filled skutterudite TbFe₄P₁₂ by r²SCAN → unscreened free-carrier plasma energy ħω_p 1.58 eV, lowest bulk plasmon energy 21.68 eV, solar absorptance at zero transmittance 57 %, visible transmittance T_vis at a film thickness of 10 nm 24 %, average interband ε₂ between 800 and 2500 nm 4.6
intermetallic Ca₄Al₂Sn₅ (space group P2/m) by r²SCAN → unscreened free-carrier plasma energy ħω_p 3.25 eV, unscreened plasma energy (minimum over polarisation directions) 2.88 eV, lowest bulk plasmon energy 12.32 eV, Q_LSP (−ε′/ε″) at 633 nm 0.02, solar absorptance at zero transmittance 47 %, visible transmittance T_vis at a film thickness of 10 nm 24 %